{"formula": "RhPtB", "sg": "#31", "xc": "r2SCAN", "average Bader volume of Rh [Å^3]": 14.6, "average Bader volume of Pt [Å^3]": 16.9, "average Bader volume of B [Å^3]": 5.8}
{"formula": "Al8SiO14", "sg": "Pmc21", "case": "neutral O vacancy, site 2a at 0 0.34 0.96, O-rich", "xc": "r2SCAN", "energy of formation [eV]": 5.90}
{"formula": "La₃Si₆N₁₁", "sg": "#100", "xc": "r2SCAN", "maximum longitudinal piezoelectric stress coefficient [C/m²]": 1.69, "longitudinal d_max [pC/N]": 6.4, "maximum shear piezoelectric response d_shear [pC/N]": 5.9, "magnitude of the hydrostatic piezoelectric coefficient d_h [pC/N]": 5.6, "maximum g_33 over all directions [mV m/N]": 52.2, "highest thickness coupling coefficient k_t² [%]": 8.5}
{"formula": "SiS", "sg": "#36", "case": "2D sheet, 1-layer slab", "xc": "r2SCAN+D3(BJ)", "surface ionization potential [eV]": 5.16}
{"formula": "hcp Lu (0001) deposited on hexagonal Hf (101̄1)", "xc": "r2SCAN+rVV10", "work per unit area to separate the interface into two free surfaces [J m⁻²]": 3.21, "minimum atom–atom distance between film and substrate [Å]": 3.01, "ΔΦ (Lu relative to Hf) [eV]": -0.36}
{"formula": "Mg₅CdO₆", "sg": "#12", "case": "magnesium interstitial, growth conditions most conducive to defect formation", "xc": "r2SCAN with HSE06 band edges", "remark": "further charges may be stable", "defect formation energy E^f for a mid-gap Fermi level [eV]": 6.52}
{"formula": "TiTa2O6", "sg": "P42/mnm", "xc": "r2SCAN", "total magnetic moment per atom [Bohr magnetons per atom]": 0.00}
{"formula": "GeO", "sg": "Pca21", "case": "at 300 K", "xc": "r2SCAN+rVV10", "median free path ℓ of the phonons that carry heat [nm]": 91, "median group velocity of heat-carrying phonons [km s⁻¹]": 2.3, "median phonon scattering time for heat-carrying modes [ps]": 34}
{"formula": "Ge(TeO₃)₂", "sg": "#14", "case": "antimony substituting for tellurium", "xc": "r2SCAN with HSE06 band edges", "remark": "further charges may be stable", "E(0/−1) - E_VBM [eV]": 2.11, "E_CBM - E(0/−1) [eV]": 3.27}
{"formula": "Mg4ZnO5", "sg": "C2/m", "case": "O vacancy, site 4i at 0.4 0 0.1", "xc": "r2SCAN with HSE06 band edges", "remark": "further charges may be stable", "ZPL (e⁻ capture at q = +2) [eV]": 2.86, "relaxation energy for electron capture in charge state +2 [eV]": 1.15, "average phonon energy for electron capture in charge state +2 [meV]": 61, "lower bound on the HR factor for electron capture at charge +2": 18.9, "classical NMP barrier (e⁻ capture, initial charge state +2) [eV]": 0.63, "free-to-bound emission peak (radiative electron capture, initial q = +2) [eV]": 1.70}
{"formula": "LiMn₂O₃", "sg": "#2", "xc": "r2SCAN+U", "energy above the lowest-energy combination of other phases [meV per atom]": 11}
{"formula": "WAlS₄", "sg": "#12", "xc": "r2SCAN", "V/N [A^3/atom]": 19.0}
{"formula": "wurtzite GaN", "sg": "P63mc", "case": "Ge on Ga's site next to Mg on Ga's site", "xc": "HSE06", "remark": "shallow levels aren't counted", "equilibrium charge state over the whole gap [e]": 0}
{"formula": "TlGaSe₂", "sg": "#140", "xc": "r2SCAN+rVV10", "bulk modulus K [GPa]": 35}
{"formula": "amorphous GeZnO₃/4H-SiC", "xc": "r2SCAN with hybrid band edges", "remark": "a learned potential made the glass", "valence band step from GeZnO₃ to 4H-SiC [eV]": 2.558}
{"formula": "RbMnAsO", "sg": "Pmc21", "xc": "r2SCAN", "V/N [A^3/atom]": 22.2}
{"formula": "SrZn", "sg": "#194", "xc": "r2SCAN+rVV10", "E_exf per unit area [meV Å⁻²]": 34.5, "exfoliation energy [meV per atom]": 149, "N(E_F) of the monolayer [per eV per atom]": 0.55, "monolayer work function [eV]": 2.68, "geometric thickness of one layer (without vdW radii) [Å]": 3.95}
{"formula": "Sr₂BiCu₃O₆", "sg": "#123", "xc": "r2SCAN", "valence-band hole effective mass within the ab plane [mₑ]": 3.5}
{"formula": "PuSe", "sg": "#221", "xc": "vdW-DF2", "ΔH_f [eV per atom]": -1.48}
{"formula": "CdRhF5", "sg": "C2/c", "xc": "r2SCAN with spin–orbit coupling", "SOC-induced split-off energy of the valence band [eV]": 0.15, "spin-orbit-induced spin splitting in the valence band [meV]": 0.00, "valence-band linear Rashba/Dresselhaus spin-splitting coefficient [eV Å]": 0.00, "spin-orbit-induced spin splitting in the conduction band [meV]": 0.00, "spin-splitting strength α in the conduction band [eV Å]": 0.00}
{"formula": "Ta₂MnCo₉", "sg": "#123", "xc": "r2SCAN", "magnetic polarization J [T]": 1.08, "spin polarisation P(E_F) [%]": -70}
{"formula": "C₁₂H₂₄Si₃", "sg": "#43", "xc": "r2SCAN+rVV10 shifted to the HSE06 gap", "optical absorption edge at 1 μm⁻¹ (direct transitions only) [eV]": 5.95, "calculated absorption onset relative to the band gap [eV]": 0.08, "optical absorption edge at 10 μm⁻¹ (direct transitions only) [eV]": 5.96, "α at 589 nm (direct transitions only) [per μm]": 0.00, "theoretical maximum power conversion efficiency of a 0.5 μm thick solar cell from direct absorption [%]": 0.0}
{"formula": "VCo3Be2", "sg": "Cmmm", "xc": "r2SCAN", "V/N [A^3/atom]": 9.7}
{"formula": "Ag₄Cu₃F₁₀(102) surface", "sg": "#139", "case": "CuF₂-terminated, with AgF, AgF, CuF₂ and AgF beneath", "xc": "r2SCAN", "vertical relaxation of surface copper (negative towards the centre of the slab) [Å]": -0.61}
{"formula": "La₂Ni₃ZnSb₄", "sg": "#115", "case": "+0.5% uniaxial deformation along [110]", "xc": "BLYP", "remark": "doubtful: the average over energy may be far from the value at the Fermi level itself, and can even change the other way", "density of states within about 0.2 eV of the Fermi energy [states/eV per atom]": 0.410}
{"formula": "HoCo₆Ge₆", "sg": "#191", "xc": "r2SCAN", "minimum Ge–Ge interatomic distance [Å]": 2.41, "distance between the nearest cobalt and germanium atoms [Å]": 2.43, "distance between the nearest holmium and germanium atoms [Å]": 2.68}
{"formula": "LiInSnSe₄", "sg": "#82", "xc": "r2SCAN+rVV10 shifted to the HSE06 gap", "refractive index in the long-wavelength limit": 2.49, "electronic dielectric constant": 6.19, "real refractive index (589 nm)": 2.75, "birefringence Δn at long wavelengths": 0.035, "589 nm birefringence": 0.018, "optical absorption edge at 1 μm⁻¹ (direct transitions only) [eV]": 2.37}
{"formula": "Fe₂NiRhGe₈", "sg": "#71", "xc": "HSE06", "remark": "doubtful: it includes the strain energy of another functional's geometry", "ΔH_f [eV per atom]": 0.06}
{"formula": "Tl₂ZrS₃", "sg": "#11", "xc": "r2SCAN with spin–orbit coupling", "remark": "The undoped crystal's own electrons and holes change the coefficient by 10 μV/K or more up to 10¹⁸ per cm³ at 900 K, and the second set's often at heavier doping and lower temperature too. Those values hang on the gap, and on giving electrons and holes the same relaxation time. r2SCAN usually makes a gap too narrow. HSE06 gives these bands a gap of 1.31 eV", "ratio of electrical conductivity to relaxation time at 600 K without doping [×10¹⁸ per Ω m s]": 0.00044, "ratio of electrical conductivity to relaxation time at 900 K without doping [×10¹⁸ per Ω m s]": 0.020}
{"formula": "Pd7InS2", "sg": "I4/mmm", "xc": "r2SCAN", "V_zz(In) [×10²¹ V/m²]": -1.30, "EFG asymmetry (In)": 0.00, "magnitude of e²qQ/h at the In site [MHz]": 24.3, "maximum indium nuclear quadrupole resonance (NQR) frequency [MHz]": 4.05, "V_zz(S) [×10²¹ V/m²]": 0.75, "EFG asymmetry (S)": 0.00}
{"formula": "ordered In₀.₄Al₀.₆P₀.₄As₀.₆", "sg": "#8", "case": "beryllium substituting for aluminum (next to 1 As and 3 P), on 1 of 15 sublattice sites", "xc": "HSE06", "remark": "doubtful: it includes the strain energy of another functional's geometry", "energy of substitution [eV]": 1.80}
{"formula": "a-InSnZnOx (In:Sn:Zn = 65:24:11)", "xc": "r2SCAN+rVV10", "remark": "a learned potential made the glass", "density ρ [g/cc]": 6.725, "Young's modulus [GPa]": 116, "mean number of nearest neighbours around a cation": 5.60, "mean bond distance [Å]": 2.125, "formation energy per atom (E_form) [eV per atom]": -1.76}